{"formula": "Ta2V3Ga", "sg": "P63/mmc", "case": "pair: Ga V", "xc": "a learned potential, in random cells that it relaxed and DFT didn't", "ordering energy ΔE_ord from a machine-learned interatomic potential, in cells optimised with that potential and not with DFT [meV/atom]": 17}
{"formula": "Mn2Ir2Al", "sg": "I4/mmm, no. 139", "case": "pair: Al Mn", "xc": "a learned potential, in random cells that it relaxed and DFT didn't", "ordering energy ΔE_ord from a machine-learned interatomic potential, in cells optimised with that potential and not with DFT [meV/atom]": 42}
{"formula": "Mn3SiO8", "sg": "P2, no. 3", "case": "pair: Mn Si", "xc": "a learned potential, in random cells that it relaxed and DFT didn't", "ordering energy ΔE_ord from a machine-learned interatomic potential, in cells optimised with that potential and not with DFT [meV/atom]": 0.0}
{"formula": "Hf3Zr3PdBi2", "sg": "P-62m", "case": "pair: Hf Zr", "xc": "a learned potential, in random cells that it relaxed and DFT didn't", "ordering energy ΔE_ord from a machine-learned interatomic potential, in cells optimised with that potential and not with DFT [meV/atom]": 38}